Computed values

| formula | space group | method | remark | total magnetic moment per formula unit [μ_B] |
|---|---|---|---|---|
| rocksalt lutetium monosulfide | - | r²SCAN | - | 0.00 |
| MnN2Ti | P2/c, no. 13 | r²SCAN | - | 0.00 |
| AlLa2Pt2 | P4/mbm, no. 127 | r²SCAN | - | 0.00 |
| V5F18 | C2/m | r2SCAN+U | the magnetic order is undecided | 5.00 |
| Ca2Ge2Mg | P4/mbm, no. 127 | r²SCAN | - | 0.41 |
| MgPtTe | F-43m, no. 216 | r2SCAN+rVV10 | - | 0.00 |
| Mg2Mn3O8 | R-3m, no. 166 | r2SCAN+U | the magnetic order is undecided | 9.00 |
| BSe (boron monoselenide) | C2/m, no. 12 | HSE | - | 0.00 |
| CFe10Si6 | P-31m, no. 162 | GGA-PBE | another spin order may be lower | 13.4 |
| CrMgN2 | R-3m, no. 166 | r²SCAN | - | 2.0 |
| AlCo6W | P-6m2, no. 187 | GGA-PBE | doubtful; another spin order may be lower | 4.90 |
| C3Li5NaO9 | P1, no. 1 | HSE | - | 0.00 |
| Mg3O4V | Cmmm, no. 65 | HSE | - | 0.00 |
| CuO2SSi | Pmc2_1, no. 26 | TM | - | 0.40 |
| IrMnO4 | Pmc2_1, no. 26 | r2SCAN+D3(BJ) | doubtful; another spin order may be lower | 2.01 |
| Br3RbV | P6_3/mmc, no. 194 | HSEsol | other calculations of this phase find no net moment | 3.0 |